Calculated properties

| Compound | Symmetry | Method | Result |
|---|---|---|---|
| tetragonal IrCoSrB$_{2}$ | I$\bar{4}$m2 | r2SCAN | 3d orbital population per Co atom (occupied states) 7.9; occupied Co 3d band centre relative to E$_{F}$ -1.90 eV; 5d orbital population per Ir atom (occupied states) 7.9; occupied Ir 5d band centre relative to E$_{F}$ -4.28 eV; 2p orbital population per B atom (occupied states) 2.6; occupied B 2p band centre relative to E$_{F}$ -3.81 eV |
| monoclinic CrInO$_{4}$Cl | C2/m | r2SCAN | 5s orbital population per In atom (occupied states) 0.6; occupied In 5s band center relative to the valence band maximum -5.27 eV; 5p orbital population per In atom (occupied states) 0.7; occupied In 5p band center relative to the valence band maximum -3.33 eV; 3d orbital population per Cr atom (occupied states) 3.9; occupied Cr 3d band center relative to the valence band maximum -3.69 eV |
| Pb2U3Se8 | C2/m | r2SCAN+rVV10 | 4p orbital population per Se atom (occupied states) 4.4; occupied Se 4p band centre relative to E$_{F}$ -2.72 eV |
| Hf2TiCu | P4/mmm | r2SCAN | 5d orbital population per Hf atom (occupied states) 3.2; occupied Hf 5d band centre relative to E$_{F}$ -1.79 eV; 3d orbital population per Ti atom (occupied states) 2.8; occupied Ti 3d band centre relative to E$_{F}$ -1.19 eV; 3d orbital population per Cu atom (occupied states) 9.6; occupied Cu 3d band centre relative to E$_{F}$ -3.58 eV |
| trigonal PuLi$_{2}$F$_{6}$ | P$\bar{3}$1m | r2SCAN+U | 6d orbital population per Pu atom (occupied states) 1.1; occupied Pu 6d band center relative to the valence band maximum -3.82 eV; 5f orbital population per Pu atom (occupied states) 4.6; occupied Pu 5f band center relative to the valence band maximum -1.20 eV; 2p orbital population per F atom (occupied states) 5.6; occupied F 2p band center relative to the valence band maximum -2.99 eV |
| Ba5Te4S | Immm | r2SCAN+rVV10 | 5p orbital population per Ba atom (occupied states) 6.0; occupied Ba 5p band center relative to the valence band maximum -12.50 eV; 5s orbital population per Te atom (occupied states) 1.9; occupied Te 5s band center relative to the valence band maximum -9.30 eV; 5p orbital population per Te atom (occupied states) 5.4; occupied Te 5p band center relative to the valence band maximum -0.99 eV |
| tetragonal InMo$_{4}$Ti$_{5}$ | P4/mmm | r2SCAN | 3d orbital population per Ti atom (occupied states) 2.8; occupied Ti 3d band centre relative to E$_{F}$ -1.45 eV; 4d orbital population per Mo atom (occupied states) 5.5; occupied Mo 4d band centre relative to E$_{F}$ -1.70 eV; 5s orbital population per In atom (occupied states) 1.1; occupied In 5s band centre relative to E$_{F}$ -6.09 eV |
| rhombohedral PaOCl | R$\bar{3}$m | r2SCAN+rVV10 | 6d orbital population per Pa atom (occupied states) 1.7; occupied Pa 6d band center relative to the valence band maximum -5.31 eV; 5f orbital population per Pa atom (occupied states) 1.8; occupied Pa 5f band center relative to the valence band maximum -1.55 eV; 2p orbital population per O atom (occupied states) 4.5; occupied O 2p band center relative to the valence band maximum -6.59 eV |
| rhombohedral Ti$_{3}$La$_{4}$O$_{12}$ | R$\bar{3}$ | r2SCAN | 5d orbital population per La atom (occupied states) 1.1; occupied La 5d band center relative to the valence band maximum -2.47 eV; 4f orbital population per La atom (occupied states) 0.2; occupied La 4f band center relative to the valence band maximum -1.53 eV; 3d orbital population per Ti atom (occupied states) 1.9; occupied Ti 3d band center relative to the valence band maximum -2.85 eV |
| triclinic Cu$_{13}$P$_{2}$ | P$\bar{1}$ | r2SCAN | 3d orbital population per Cu atom (occupied states) 9.7; occupied Cu 3d band centre relative to E$_{F}$ -3.32 eV; 3p orbital population per P atom (occupied states) 4.2; occupied P 3p band centre relative to E$_{F}$ -5.29 eV |
| tetragonal InNi$_{5}$V | P4/mmm | r2SCAN | 5p orbital population per In atom (occupied states) 2.4; occupied In 5p band centre relative to E$_{F}$ -3.31 eV |
| CaRuIrB2 | I-4m2 | r2SCAN | 4d orbital population per Ru atom (occupied states) 7.4; occupied Ru 4d band centre relative to E$_{F}$ -2.96 eV; 5d orbital population per Ir atom (occupied states) 7.9; occupied Ir 5d band centre relative to E$_{F}$ -3.84 eV; 2p orbital population per B atom (occupied states) 2.4; occupied B 2p band centre relative to E$_{F}$ -4.06 eV |
| TiCuGe | Pnma | r2SCAN | 3d orbital population per Ti atom (occupied states) 3.0; occupied Ti 3d band centre relative to E$_{F}$ -1.79 eV; 3d orbital population per Cu atom (occupied states) 9.7; occupied Cu 3d band centre relative to E$_{F}$ -3.91 eV; 4s orbital population per Ge atom (occupied states) 1.4; occupied Ge 4s band centre relative to E$_{F}$ -9.68 eV |
| Ta12MoO33 | C2 | r2SCAN | 5d orbital population per Ta atom (occupied states) 2.3; occupied Ta 5d band center relative to the valence band maximum -4.01 eV; 4d orbital population per Mo atom (occupied states) 3.4; occupied Mo 4d band center relative to the valence band maximum -4.71 eV; 2p orbital population per O atom (occupied states) 4.9; occupied O 2p band center relative to the valence band maximum -2.79 eV |
| tetragonal Mo$_{2}$AcRbO$_{8}$ | P4/nnc | r2SCAN | 4d orbital population per Mo atom (occupied states) 3.4; occupied Mo 4d band center relative to the valence band maximum -3.46 eV; 2p orbital population per O atom (occupied states) 4.8; occupied O 2p band center relative to the valence band maximum -1.77 eV |
| tetragonal InRh$_{2}$U$_{2}$ | P4/mbm | r2SCAN | 6d orbital population per U atom (occupied states) 2.7; occupied U 6d band centre relative to E$_{F}$ -2.77 eV; 5f orbital population per U atom (occupied states) 2.9; occupied U 5f band centre relative to E$_{F}$ -0.81 eV; 4d orbital population per Rh atom (occupied states) 8.2; occupied Rh 4d band centre relative to E$_{F}$ -3.00 eV |
| trigonal Al$_{2}$YGe$_{2}$ | P$\bar{3}$m1 | r2SCAN | 4d orbital population per Y atom (occupied states) 2.1; occupied Y 4d band centre relative to E$_{F}$ -3.09 eV; 3p orbital population per Al atom (occupied states) 1.8; occupied Al 3p band centre relative to E$_{F}$ -5.27 eV; 4s orbital population per Ge atom (occupied states) 1.2; occupied Ge 4s band centre relative to E$_{F}$ -9.69 eV |
| tetragonal MnHfGe | I4/mmm | r2SCAN | 5d orbital population per Hf atom (occupied states) 3.2; occupied Hf 5d band centre relative to E$_{F}$ -2.41 eV; 3d orbital population per Mn atom (occupied states) 5.6; occupied Mn 3d band centre relative to E$_{F}$ -3.14 eV; 4s orbital population per Ge atom (occupied states) 1.3; occupied Ge 4s band centre relative to E$_{F}$ -9.53 eV |
| monoclinic Zn$_{3}$Cu$_{2}$Sc$_{2}$ | C2/m | r2SCAN | 3d orbital population per Sc atom (occupied states) 2.1; occupied Sc 3d band centre relative to E$_{F}$ -1.84 eV; 3d orbital population per Cu atom (occupied states) 9.7; occupied Cu 3d band centre relative to E$_{F}$ -3.57 eV; 3d orbital population per Zn atom (occupied states) 10; occupied Zn 3d band centre relative to E$_{F}$ -7.52 eV |
| monoclinic CeNaK$_{2}$Cl$_{6}$ | P2$_{1}$/c | r2SCAN+U | 3p orbital population per K atom (occupied states) 6.0; occupied K 3p band center relative to the valence band maximum -13.22 eV; 5d orbital population per Ce atom (occupied states) 1.6; 4f orbital population per Ce atom (occupied states) 1.2; occupied Ce 4f band center relative to the valence band maximum -0.24 eV; 3p orbital population per Cl atom (occupied states) 5.6 |
| trigonal MoTiAs$_{2}$ | P$\bar{3}$m1 | r2SCAN | 4p orbital population per As atom (occupied states) 3.6; occupied As 4p band centre relative to E$_{F}$ -3.98 eV |
| tetragonal Pd$_{2}$PbO$_{4}$ | I4$_{1}$/a | r2SCAN | 6s orbital population per Pb atom (occupied states) 1.4; occupied Pb 6s band centre relative to E$_{F}$ -7.14 eV; 6p orbital population per Pb atom (occupied states) 0.9; occupied Pb 6p band centre relative to E$_{F}$ -4.85 eV; 4d orbital population per Pd atom (occupied states) 8.4; occupied Pd 4d band centre relative to E$_{F}$ -3.06 eV |
| rhombohedral In$_{3}$MnRb$_{3}$Br$_{8}$ | R$\bar{3}$m | r2SCAN+U+rVV10 | 5p orbital population per In atom (occupied states) 0.8; 4p orbital population per Br atom (occupied states) 5.6; occupied Br 4p band center relative to the valence band maximum -2.18 eV |
| trigonal Nb$_{3}$SIBr$_{6}$ | P3m1 | r2SCAN+rVV10 | 4p orbital population per Br atom (occupied states) 5.2; occupied Br 4p band center relative to the valence band maximum -3.51 eV |
| rhombohedral Ag$_{4}$Mg$_{3}$La | R$\bar{3}$m | r2SCAN | 5d orbital population per La atom (occupied states) 2.4; occupied La 5d band centre relative to E$_{F}$ -1.58 eV; 4f orbital population per La atom (occupied states) 0.1; occupied La 4f band centre relative to E$_{F}$ -1.72 eV; 4d orbital population per Ag atom (occupied states) 9.8; occupied Ag 4d band centre relative to E$_{F}$ -5.23 eV |
| orthorhombic Rb$_{4}$PoO | Cmcm | r2SCAN+rVV10 | 4p orbital population per Rb atom (occupied states) 6.0; occupied Rb 4p band center relative to the valence band maximum -11.43 eV; 6p orbital population per Po atom (occupied states) 5.3; occupied Po 6p band center relative to the valence band maximum -1.21 eV; 2p orbital population per O atom (occupied states) 5.4; occupied O 2p band center relative to the valence band maximum -0.34 eV |
| tetragonal Ni$_{2}$Y$_{2}$LaB$_{2}$N$_{3}$ | I4/mmm | r2SCAN | 3d orbital population per Ni atom (occupied states) 8.7; occupied Ni 3d band centre relative to E$_{F}$ -2.50 eV; 2p orbital population per B atom (occupied states) 2.3; occupied B 2p band centre relative to E$_{F}$ -4.63 eV; 2p orbital population per N atom (occupied states) 4.0; occupied N 2p band centre relative to E$_{F}$ -3.80 eV |
| Lu3Pd2Ga9 | Immm | r2SCAN | 4s orbital population per Ga atom (occupied states) 0.9; occupied Ga 4s band centre relative to E$_{F}$ -7.67 eV; 4p orbital population per Ga atom (occupied states) 2.2; occupied Ga 4p band centre relative to E$_{F}$ -4.17 eV |
| tetragonal WFe$_{2}$Si | P4/mmm | r2SCAN | 3d orbital population per Fe atom (occupied states) 6.9; occupied Fe 3d band centre relative to E$_{F}$ -2.63 eV; 5d orbital population per W atom (occupied states) 5.1; occupied W 5d band centre relative to E$_{F}$ -3.02 eV; 3p orbital population per Si atom (occupied states) 3.0; occupied Si 3p band centre relative to E$_{F}$ -5.02 eV |
| monoclinic RuRbCsO$_{4}$ | P2$_{1}$/m | r2SCAN | 2p orbital population per O atom (occupied states) 4.8; occupied O 2p band center relative to the valence band maximum -3.66 eV |
| K2ScPaSe4 | P2/m | r2SCAN+rVV10 | 3p orbital population per K atom (occupied states) 6.0; occupied K 3p band centre relative to E$_{F}$ -15.35 eV; 3d orbital population per Sc atom (occupied states) 1.7; 6d orbital population per Pa atom (occupied states) 2.6; 5f orbital population per Pa atom (occupied states) 1.8; occupied Pa 5f band centre relative to E$_{F}$ -1.19 eV |
| trigonal Ca$_{3}$Se$_{2}$S | P$\bar{3}$m1 | r2SCAN+rVV10 | 4p orbital population per Se atom (occupied states) 5.4; occupied Se 4p band center relative to the valence band maximum -1.48 eV; 3p orbital population per S atom (occupied states) 5.4; occupied S 3p band center relative to the valence band maximum -1.85 eV |